When P-62m Pt2Ge(10-10)/P41212 TeO2(101) is calculated with r²SCAN+rVV10 (remark: this method failed a lab check: work of separation), the work of separation is 0.86 J/m². We ran r²SCAN+rVV10 on an Ag(001) coating on AlF3(01−12) (remark: this method failed a lab check: a work of adhesion's change between two substrates) and found that its work of separation is 0.36 J/m², its work of adhesion (at most twice the metal's surface energy) is 0.36 J/m² and its contact angle is 136 degrees.